Computed values

1. Li-Mg-Bi compound LiMg<sub>2</sub>Bi<sub>2</sub> (P-3m1, trigonal): r2SCAN+rVV10 cell volume (Z = 1) 136.0 Å³
2. Ga2TaTe5 (P-1): r2SCAN+rVV10 cell volume (32 atoms) 983.4 Å³